Task: estimate the r2SCAN meta-GGA result for orthorhombic SrAu10Bi (Pmmm, No. 47).
Answer: ΔEf -0.21 eV atom⁻¹

Task: estimate the r2SCAN meta-GGA result for the (10-10) facet of hexagonal Sc3Rh3GeAs2 (P-62m, No. 189) (outermost layer Sc, subsurface As).
Answer: mean of the two principal surface stresses (tension positive) 3.0 N/m

Q: What does r2SCAN meta-GGA give for monoclinic Hf2CuSi2 (C2/m, No. 12)?
A: The bulk modulus B is 163 GPa.

Task: estimate the r2SCAN meta-GGA result for Ba3LaTa2O9 (P-3m1).
Answer: Ta quadrupolar coupling constant CQ (absolute value) 276 MHz and maximum tantalum nuclear quadrupole resonance (NQR) frequency 59.1 MHz

Task: estimate the HSE06+D3 result for monoclinic SrMgF4 (P2_1, No. 4).
Answer: a-axis length 7.438 Å, cell parameter along the b axis 16.813 Å, c 7.750 Å and crystallographic angle β 104.98 deg

Task: estimate the r²SCAN+rVV10 with HSE06 band edges result for a NaCl-type KH(100)/cubic ZrOS(100) junction.
Answer: valence band lineup (KH measured from ZrOS) 0.459 eV and conduction band lineup (KH measured from ZrOS) 1.48 eV

Q: What does r²SCAN and r²SCAN+rVV10 give for defect chalcopyrite CdGa2Te4 (remark: signs depend on the cell's orientation)?
A: The linear electrooptic coefficient r41 (ionic term) is -0.76 pm/V, the linear electrooptic coefficient r63 (ionic term) is 0.09 pm/V, the linear electrooptic coefficient r51 (ionic term) is 0.16 pm/V and the linear electrooptic coefficient r13 (ionic term) is 0.11 pm/V.

Task: estimate the r²SCAN + SOC result for hole transport in tetragonal BaHfOS2 (P4/mmm, No. 123).
Answer: largest ratio of power factor to scattering time at 300 K 24 ×10¹⁰ W/(m K² s), largest ratio of power factor to scattering time at 600 K 68 ×10¹⁰ W/(m K² s) and largest ratio of power factor to scattering time at 900 K 110 ×10¹⁰ W/(m K² s)

Q: What does HSE06 hybrid DFT give for orthorhombic SrHfO3 (Pnma, No. 62) (temperature: 600)?
A: The lattice thermal conductivity (LTC) along the highest-LTC direction, HSE06-BTE, 600 K is 2.48 W m⁻¹ K⁻¹, the Tr(κL)/3 of the isotope-pure crystal at 600 K from the phonon Boltzmann equation with HSE06 is 2.47 W m⁻¹ K⁻¹, the relative contribution of four-phonon processes to the scattering of heat-carrying modes at 600 K, from the Boltzmann transport equation with HSE06 is 18.0 %, the phonon mean free path at 50% cumulative lattice thermal conductivity at 600 K (BTE, HSE06) is 6.7 nm, the HSE06 lattice thermal conductivity in the a direction at 600 K from the phonon BTE is 2.45 W m⁻¹ K⁻¹ and the bb component of the lattice thermal conductivity tensor at 600 K (BTE with HSE06 force constants) is 2.48 W m⁻¹ K⁻¹.

Task: estimate the r2SCAN meta-GGA result for triclinic Pb2VO2F5 (P-1, No. 2).
Answer: constant-volume specific heat capacity at 298 K 0.357 kJ/(kg K)

Q: What does r²SCAN+rVV10 give for C14H10Cu2N6O (Pc)?
A: The CBM effective mass is 7.00 m_e.

Q: What does r²SCAN+rVV10 give for a body-centered cubic Li(100)/hexagonal Dy(10-10) stack?
A: The ideal work of separation (W_sep) is 1.30 J m⁻², the minimum interfacial distance is 3.10 Å and the work function difference (Li minus Dy) is -0.423 eV.

Q: What does r2SCAN meta-GGA give for the (10-10) facet of hexagonal ScMn6Si6 (P6/mmm, No. 191)?
A: The surface energy γ is 1.85 J m⁻².

Q: What does r2SCAN meta-GGA give for monoclinic ordered RhGe0.25Si0.75 (Pm, No. 6)?
A: The unscreened plasma energy of the conduction electrons is 2.58 eV, the lowest principal unscreened plasma frequency is 1.29 eV, the first (lowest) plasmon energy is 21.14 eV, the αs (opaque sample) is 55 %, the visible light transmittance of a 10 nm film is 23 % and the width of the hyperbolic region is 0.44 eV.

Task: estimate the r²SCAN + SOC result for tetragonal Pb9TiO11 (P4, No. 75).
Answer: r²SCAN bandgap including SOC 1.90 eV

Task: estimate the r2SCAN meta-GGA result for tetragonal TiPdBi (I4/mmm, No. 139).
Answer: modulus of elasticity in shear 25.8 GPa, Young's modulus E 70.5 GPa, lateral contraction ratio ν 0.37, crystallographic density Dx 9.93 g cm⁻³, bulk modulus −V(∂P/∂V) 89.4 GPa and Ranganathan–Ostoja-Starzewski anisotropy index 3.9

Q: What does r2SCAN meta-GGA give for tetragonal CdIn2GeN4 (I-42m, No. 121)?
A: The N quadrupolar coupling constant CQ (absolute value) is 1.17 MHz and the maximum nitrogen nuclear quadrupole resonance (NQR) frequency is 1.12 MHz.

Task: estimate the PBEsol+DMFT at 600 K with a fixed double counting result for TiMn (Pm-3m).
Answer: minimum of the magnetic-ion character at the VBM and at the CBM (DMFT, 0 if gapless or if the gap is set by a wide band) 0.00 % and DMFT lasting moment m averaged over the Mn sites 0.65 μ_B

Task: estimate the r²SCAN+rVV10 result for Ni(111) on Bi2O3(−101) (bismite structure).
Answer: interfacial spacing d 2.06 Å

Task: estimate the r2SCAN meta-GGA result for trigonal LiAgTiF6 (P-31c, No. 163).
Answer: CBM effective mass 21.00 m_e

Task: estimate the r²SCAN+rVV10 result for amorphous Zr0.49Si0.35Hf0.16O2 (remark: a learned potential made the glass; this method failed its lab check; its conductivities tend to be low).
Answer: κ at 300 K in the Allen-Feldman model 0.797 W m⁻¹ K⁻¹ and thermal diffusivity (300 K) 0.351 mm²/s

Task: estimate the r2SCAN meta-GGA result for tetragonal HfCuGe2 (P4/nmm, No. 129).
Answer: vib. free energy (50 K) 28 meV/atom, vib. free energy (100 K) 25 meV/atom, vib. free energy (200 K) 5 meV/atom, vib. free energy (298 K) -25 meV/atom, vib. free energy (600 K) -162 meV/atom and vib. free energy (1000 K) -403 meV/atom

Task: estimate the r2SCAN meta-GGA result for Zr2Nb2In (I4/mmm).
Answer: ΔEf -0.18 eV atom⁻¹

Task: estimate the HSE06 + SOC result for electrons in α-AlF3 (R-3c).
Answer: thermoelectric power (TEP) at 300 K with doping of 1e+18 per cubic centimetre -415 uV/K, thermoelectric power (TEP) at 300 K with doping of 1e+19 per cubic centimetre -223 uV/K and thermoelectric power (TEP) at 300 K with doping of 1e+20 per cubic centimetre -74 uV/K